Computed values

monoclinic MnPtC₃N₃ (C2/m) / r²SCAN / total spin moment: 0.00 μB per formula unit
BaLaCo2O6 (P42/mmc) / r²SCAN / net magnetic moment: 5.0 μB/formula unit
monoclinic TiCuLa₂O₆ (C2/c) / HSE / magnetic moment per formula unit: 0.00 μB
tetragonal FeMnKAs₂ (I-4m2) / r²SCAN / M_tot per f.u.: 0.01 Bohr magnetons
orthorhombic IrCaH₃ (Cmcm) / r²SCAN / total spin moment per formula unit: 0.00 μB
monoclinic W₂Zr₅Y₄C₈ (C2/m) / r²SCAN / magnetic moment per formula unit: 0.00 μB
orthorhombic plutonium monosilicide (PuSi) (Pnma) / r²SCAN / total spin moment: 5.82 μB per formula unit
rhombohedral indium selenochloride (InSeCl) (R3m) / r²SCAN+rVV10 / net magnetic moment: 0.00 μB per formula unit
monoclinic Cu₃Ni₂Co₂ (C2/m) / GGA-PBEsol (remark: another spin order may be lower) / total spin moment per formula unit: 4.38 μB
Nb4Mo2ZnSn (Pmmm) / r²SCAN / M_tot: 0.00 μB per formula unit
Ba2InGaO5 (Imma) / r²SCAN+rVV10 / total spin moment: 0.00 μB/formula unit
hexagonal lead sulphide (PbS) (P6₃/mmc) / HSE / total spin moment per formula unit: 0.00 μB